First-principles data

We ran r2SCAN+rVV10 on Ca(111) on a KErS2(0001) substrate (remark: this method failed a lab check: work of separation) and found that its interfacial work of separation is 0.140 J m-2.